Computed values

1. BiS3Sc (No. 2), P-1-ordered, unlike-pair fraction 75%: WC (remark: doubtful: it includes the strain energy of another functional's geometry) energy relative to the P21/m order 35.10 meV/atom